Simulation summary

Q: What does r2SCAN+U give for Na2PbCuF6 [P21/c]?
A: The unit cell volume is 279.2 Å³ and the number of formula units Z is 2.